Computed values

ZrTaSi₂ in Pmn2₁, No. 31 was studied in PBE, where its energy of formation equals -0.68 eV/atom.

Within HSE06, antiperovskite Ca₃PbO is found to have an energy of formation of -1.62 eV/atom.

Within r²SCAN, SrCd5Zn2 in Immm is found to have an energy of formation of -0.19 eV/atom.

SrGaSi in P-6m2 was studied in r²SCAN, where its energy of formation equals -0.55 eV/atom.